First-principles data

monoclinic CoNa2F2Cl2 (C2/m), +−+− spin arrangement / DFT (PBEsol) / largest local spin magnetic moment μ_spin: 2.546 μ_B